## MnFeGe₂ [P2₁, monoclinic]
r2SCAN results
V/N: 14 Å³/atom

## CuMg(SeO3)2 [C2/m], at 300 K
r2SCAN results
third-order force as a percentage of the second-order force for classical thermal displacements: 16
percentage share of four-phonon interactions in the scattering of heat-conducting phonons: 7
coherence contribution to lattice thermal conductivity in percent: 3

## inverse Heusler Fe₂NiGa
PBEsol results
frequency of the lowest Γ-point optical mode (negative values denote imaginary frequencies): 214.6 cm⁻¹

## Ba₅Sb₈S₁₇ [C2/c, monoclinic]
r²SCAN+rVV10 results
m_e* along a: 0.51 m0
electron effective mass m_e* along the b direction: 0.77 m0
out-of-plane (⊥ ab) electron effective mass m*: 23 m0

## Hf₂Cr₃Si [P6₃/mmc, hexagonal]
r2SCAN results
g(E_F): 0.81 per eV per atom

## VPO₅ [P4/nmm, tetragonal], two-dimensional crystal, 2 layers
rVV10 results
cleavage energy: 0.4 J m-2

## Pt₃Pd₂ [P3̄m1, trigonal], on the lattice of Pt3Au2
SevenNet-l3i5 (machine-learned potential) results
frequency of the lowest Γ-point optical mode (negative values denote imaginary frequencies): 31.47 cm⁻¹

## AgGe₂BO₆ [C2/c, monoclinic], positive charge carriers (holes)
r²SCAN + SOC results
remark: The holes are so heavy that they may hop rather than move in bands, which the calculation assumes
Seebeck coefficient at 600 K and a carrier concentration of 1e+18 cm⁻³: 842 μV K⁻¹
Seebeck coefficient at 600 K and a carrier concentration of 1e+19 cm⁻³: 644 μV K⁻¹
Seebeck coefficient at 600 K and a carrier concentration of 1e+20 cm⁻³: 445 μV K⁻¹
Seebeck coefficient at 600 K and a carrier concentration of 1e+21 cm⁻³: 244 μV K⁻¹

## Rb₂Ge₂Se₅ [C2/c, monoclinic]
r²SCAN+rVV10 shifted to the HSE06 gap results
calculated offset of the absorption onset above the band gap: 0.19 eV
direct-transition absorption onset at α = 10 × 10⁴ cm⁻¹: 3.05 eV
optical absorption coefficient for vertical transitions at a wavelength of 589 nm: 0.00 per μm
ideal solar conversion efficiency of a 0.5 micron thick PV cell without phonon-assisted absorption: 7.3 %

## Ca₂LaAgF₈ [I4/mmm, tetragonal], at 300 K
r2SCAN results
upper cut-off frequency enclosing 50% of the integrated spectral thermal conductivity κ(ω) for 100 nm grains: 65 cm⁻¹
upper cut-off frequency enclosing 90% of the integrated spectral thermal conductivity κ(ω) for 100 nm grains: 233 cm⁻¹

## orthorhombic W₂C(010) deposited on γ′-Cu₃Al(100)
r²SCAN+rVV10 results
interfacial work of separation: 4.06 J m-2
closest atomic contact across the interface: 2.04 Å
contact potential V_c: -0.13 eV

## NaMgTeI [P3m1, trigonal]
HSE06 results
calculated direct band gap: 3.49 eV
calculated band gap including spin-orbit coupling: 3.20 eV
calculated min. direct gap (incl. SOC): 3.20 eV